Computed values

formula	symmetry	system	functional	remark	result
Tl2NpBr8	C2/m, no. 12	-	hybrid DFT (HSE06)	-	calculated band gap 0.00 eV
AlTe	P63/mmc	holes	HSE06 with spin–orbit coupling	-	Seebeck coefficient at 600 K (doping 1e+18 per cm³) 504 μV/K; Seebeck coefficient at 600 K (doping 1e+19 per cm³) 308 μV/K; Seebeck coefficient at 600 K (doping 1e+20 per cm³) 130 μV/K
BaP4Te2	Pnma, no. 62	-	r2SCAN+rVV10	-	energy above hull 0.0 meV/atom; cohesive energy 3.70 eV/atom; density 4.49 g/cm³; formation energy with spin-orbit coupling -0.639 eV/atom
Ba2SrTi3O9	Cmm2, no. 35	-	DFT (r2SCAN)	has imaginary modes; without LO-TO splitting	highest zone-center phonon 752 cm-1